Simulation summary

Cs₅CuSb₂ (R3̄m, no. 166); PBEsol; C13 4.46 GPa; C33 36.28 GPa; C44 3.03 GPa; polycrystalline Poisson's ratio ν (Hill average) 0.343; longitudinal sound speed in the polycrystalline material 2.109 km/s; transverse acoustic velocity vT in polycrystalline form 1.030 km/s
Fe₄HfSi₃ (P4/mmm, no. 123); PBEsol; electronic density of states near the Fermi level (within about 0.2 eV) 0.352 states/eV per atom; G_VRH 128.4 GPa; E_VRH 327.6 GPa; C11 409.0 GPa; C12 161.5 GPa; C13 163.0 GPa
YCoIr (Imma); r2SCAN; N(EF) 0.58 per eV per atom
Cd₄TeS₃ (R3m, no. 160), hole transport; r²SCAN+SOC (remark: The undoped crystal's own electrons and holes change the coefficient by 10 μV/K or more up to 10¹⁹ per cm³ at 300 K, up to 10¹⁹ at 600 K and up to 10²⁰ at 900 K, and the second set's often at heavier doping and lower temperature too. Those values, of which some even have their sign reversed, hang on the gap, and on giving electrons and holes the same relaxation time. r2SCAN usually makes a gap too narrow. HSE06 gives these bands a gap of 0.37 eV); (PF/τ)_max (300 K) 3.0 ×10¹⁰ W/(m K² s); (PF/τ)_max (600 K) 4.5 ×10¹⁰ W/(m K² s); (PF/τ)_max (900 K) 7.7 ×10¹⁰ W/(m K² s)
K₃Mo₂Br₉(101̄0) surface (P6₃/m, no. 176), terminated by a half-occupied layer of KBr, with Br beneath; r²SCAN+U+rVV10; on-site magnetic moment μ of the outermost Mo atoms 2.22 Bohr magnetons
Y₆As₂P₃Te (C2/m, no. 12); r2SCAN; volume-specific absorption cross-section σ_abs/V of a small sphere in H₂O (400–700 nm) 10 μm²/μm³; volume-specific absorption cross-section σ_abs/V of a small sphere in H₂O (700–1350 nm) 3.4 μm²/μm³
TaMoSi₂C₄(112̄0) surface (P3m1, no. 156), slab thickness = 4.7 Å; PBEsol; surface energy 2.23 J/m^2
BaVS₃(010) surface (Cc, no. 9), S-terminated, with Ba beneath, from the bulk band edges; HSE06; surface IP 4.96 eV
CaGaI₃ (C2/m, no. 12); r²SCAN+rVV10; distance between the nearest calcium and iodine atoms 3.11 Å; distance between the nearest gallium and iodine atoms 3.21 Å
Ni₃Sb(001) surface (P4̄m2, no. 115), slab: large; r2SCAN; r²SCAN adsorption energy of F 0.45 eV
P3N3Cl3F3 (Cmc21); r²SCAN+rVV10; 2p orbital population per F atom (occupied states) 5.5; occupied F 2p band centre relative to the VBM -5.40 eV
Cd₃HgSTe₃ (Pm, no. 6); r2SCAN; CBM effective mass 0.07 m_0
Ba₃Y₂O₆ (R3̄c, no. 167); r2SCAN; formation energy from the elements -3.26 eV per atom
P2-NaCoO₂; the RPA on the volume (on PBEsol's orbitals); V0 (RPA) 9.62 Å³ per atom
SrWO₄ (P4/nbm, no. 125); r2SCAN (remark: has imaginary modes); phonon ω_min (imaginary modes negative) -30 1/cm; max. phonon frequency 926 1/cm
MnGa₂Al₆ (P6̄2m, no. 189); r2SCAN (remark: doubtful); electronic density of states near the Fermi level (within about 0.2 eV) 0.298 states/eV per atom
amorphous Ge₂₃Te₂₀Se₅₇; r²SCAN with HSE06's shift (remark: a learned potential made the glass); real part of the refractive index at 1550 nm 2.714
CsAlH₄ (F4̄3m, no. 216); r2SCAN; wavenumber of the lowest-lying optical phonon at the Brillouin zone centre (negative if imaginary) -30.01 1/cm; average electronic part of the relative permittivity 2.370; mean long-wavelength refractive index 1.540; optical birefringence (extraordinary minus ordinary) 0.000
Ba₂Ag₂Zn₁₅ (R3̄m, no. 166); r2SCAN; shear elastic modulus 29.9 GPa; E 77.6 GPa; Poisson's ratio ν 0.30; density 7.23 g/cm3; bulk modulus 63.2 GPa; universal anisotropy index (5G_V/GR + KV/KR − 6) 0.05
La₂Rh₄AgSb₃ (P4̄m2, no. 115); r2SCAN; N(EF) 0.43 per eV per atom
Cr3Ti(PO4)6 (P1); r²SCAN+U; absolute difference between majority- and minority-spin VBM energies 0.33 eV; energy separation between the spin-up and spin-down conduction band minima 1.82 eV
HfNbN (P3m1); r2SCAN; 5d orbital population per Hf atom (occupied states) 2.6; occupied Hf 5d band centre relative to EF -2.87 eV; 4d orbital population per Nb atom (occupied states) 3.9; occupied Nb 4d band centre relative to EF -2.57 eV; 2p orbital population per N atom (occupied states) 4.0; occupied N 2p band centre relative to EF -5.93 eV
UTcS₃ (Pnma, no. 62); r2SCAN; resistivity–mean free path product along the worst axis 71.4 ×10⁻¹⁶ Ω m²; current spin polarisation P 100 %
GaAl₇O₁₂ (R3̄, no. 148); r2SCAN; bulk modulus B0 254 GPa
LaPtAuAl₂ (P4/nmm, no. 129); r2SCAN; shear elastic modulus 31.8 GPa; E 87.2 GPa; Poisson's ratio ν 0.37; density 9.62 g/cm3; bulk modulus 114 GPa; universal anisotropy index (5G_V/GR + KV/KR − 6) 1.2
Pt6Ge2S (P-62m); PBEsol; bulk modulus B0 167 GPa
NaBaHgAs (F-43m); PET-OMAD-S (machine-learned potential); longitudinal sound speed in the polycrystalline material 2.624 km/s; transverse acoustic velocity vT in polycrystalline form 1.202 km/s; Debye temperature from elastic constants 132.7 K
Cs₂Pb₃Po(CO₃)₂F₂ (R3m, no. 160); HSE06 with spin-orbit coupling; bandgap calculated using HSE06 with SOC 1.14 eV; VBM spin splitting (HSE06) 877 meV; HSE06 spin splitting at the conduction band minimum 942 meV; valence-band-edge valley splitting calculated with HSE06 877 meV; HSE06 lowest direct band gap minus fundamental band gap, both including spin–orbit coupling 0.10 eV
Sc2ZnN (P63/mmc); r2SCAN; shear elastic modulus 54 GPa; E 138 GPa
CTe₂ (Pnma, no. 62); DD-r²SCANH; theoretical band gap 2.02 eV
CoP₂O₇ (P1̄, no. 2); r²SCAN+U; C44 29.2 GPa; C55 25.3 GPa; C66 29.7 GPa; C14 -1.3 GPa; C15 -6.2 GPa; C16 18.6 GPa
La₆Fe₁₃Sn (I4/mcm, no. 140); r2SCAN; Bader partial charge averaged over La sites 1.02 e; Bader partial charge averaged over Fe sites -0.31 e; Bader partial charge averaged over Sn sites -2.02 e